B2P2Rb2S9 in Pmn21 was studied in r2SCAN+rVV10, where its hole mass (along a) equals 0.37 m_e, its hole mass (along b) equals 14 m_e and its hole mass (along c) equals 18 m_e.
Within r2SCAN+rVV10, ReH7C2O5 in P-1 is found to have a hole mass (at 19° from a) of 14 m_e and a hole mass (at 18° from c) of 29 m_e.
Br2N2Pb in C2/m was studied in r2SCAN+rVV10, where its hole mass (along a) equals 1.8 m_e and its hole mass (along b) equals 2.5 m_e.
Within r2SCAN+rVV10, NaAgGa2Cl8 in P-3 is found to have a hole mass (in the ab plane) of 7.1 m_e and a hole mass (along c) of 5.4 m_e.
BiCl6CsIn2 in R3 was studied in r2SCAN+rVV10, where its hole mass (in the ab plane) equals 3.4 m_e and its hole mass (along c) equals 18 m_e.
RuOsSb4 in P2/m was studied in r2SCAN, where its hole mass (at 17° from [10−1]) equals 0.34 m_e, its hole mass (at 24° from the normal to the bc plane) equals 0.37 m_e and its hole mass (along b) equals 0.72 m_e.
Ga2O6SiSr in C2/c was studied in r2SCAN, where its hole mass (at 12° from a) equals 1.7 m_e, its hole mass (along b) equals 3.8 m_e and its hole mass (at 12° from the normal to the ab plane) equals 4.4 m_e.
Within r2SCAN+rVV10, AuAlTe2 in P-1 is found to have a hole mass (at 18° from [01−1]) of 0.54 m_e, a hole mass (at 26° from [10−1]) of 0.69 m_e and a hole mass (at 18° from [111]) of 1.7 m_e.
Within r2SCAN, H3NdO3 in P63/m is found to have a hole mass (in the ab plane) of 2.4 m_e and a hole mass (along c) of 0.72 m_e.
Within r2SCAN+rVV10, BaAgSbSe3 in C2/c is found to have a hole mass (at 5° from c) of 1.0 m_e, a hole mass (at 5° from the normal to the bc plane) of 1.8 m_e and a hole mass (along b) of 1.9 m_e.
Within r2SCAN+rVV10, C16H16O3 in P-1 is found to have a hole mass (at 6° from b) of 7.2 m_e and a hole mass (at 19° from the normal to the ab plane) of 42 m_e.
AlCsP2S6Te in C2 was studied in r2SCAN+rVV10, where its hole mass (along b) equals 0.38 m_e, its hole mass (along a) equals 2.8 m_e and its hole mass (normal to the ab plane) equals 25 m_e.
B2Ca2CoO6 in C2/m was studied in r2SCAN+U, where its hole mass (at 2° from a) equals 6.5 m_e, its hole mass (along b) equals 9.4 m_e and its hole mass (at 2° from the normal to the ab plane) equals 29 m_e.
Na5Te5U in C2/m was studied in r2SCAN+rVV10, where its hole mass (at 13° from c) equals 1.0 m_e, its hole mass (along b) equals 3.1 m_e and its hole mass (at 13° from the normal to the bc plane) equals 3.3 m_e.
Br8Cd2CsSc in C2/m was studied in r2SCAN+rVV10, where its hole mass (at 13° from [101]) equals 0.96 m_e, its hole mass (at 21° from [10−1]) equals 4.5 m_e and its hole mass (along b) equals 10 m_e.
F3NaO8Pr2S2 in C2/c was studied in r2SCAN, where its hole mass (along b) equals 4.8 m_e and its hole mass (along c) equals 13 m_e.
C11H9Cl2NO5 in P-1 was studied in r2SCAN+rVV10, where its hole mass (at 4° from c) equals 7.0 m_e and its hole mass (at 13° from the normal to the bc plane) equals 34 m_e.
ordered Rb0.5K0.5Au2P in I-4m2 was studied in r2SCAN+rVV10, where its hole mass (in the ab plane) equals 0.22 m_e and its hole mass (along c) equals 1.3 m_e.
F6MgNiZn in P-31c was studied in r2SCAN+U, where its hole mass (in the ab plane) equals 9.6 m_e and its hole mass (along c) equals 5.8 m_e.
S4SiSr2 in Pnma was studied in r2SCAN+rVV10, where its hole mass (along b) equals 1.2 m_e, its hole mass (along c) equals 1.3 m_e and its hole mass (along a) equals 9.6 m_e.
YScCmSbO7 in Imma was studied in r2SCAN, where its hole mass (along a) equals 1.5 m_e, its hole mass (along c) equals 31 m_e and its hole mass (along b) equals 39 m_e.
GdVO3 in Pc was studied in r2SCAN+U, where its hole mass (at 4° from a) equals 1.8 m_e, its hole mass (at 4° from the normal to the ab plane) equals 4.4 m_e and its hole mass (along b) equals 15 m_e.
Al2GeTe4 in I-4 was studied in r2SCAN+rVV10, where its hole mass (in the ab plane) equals 0.36 m_e and its hole mass (along c) equals 2.3 m_e.
Within r2SCAN, Ba2YNbO6 in I4/m is found to have a hole mass (in the ab plane) of 2.9 m_e and a hole mass (along c) of 2.1 m_e.